DFT results

With optB88-vdW, we obtain for ScSbSe [I4/mmm, #139] a volume of the conventional unit cell (Z = 4) of 285.8 Å³.